First-principles data

With r2SCAN, we obtain for V$_{2}$BC (Cmcm, No. 63) an electrical resistivity of a square nanowire 8 nm wide at room temperature (r2SCAN) of 33.1 uOhm cm.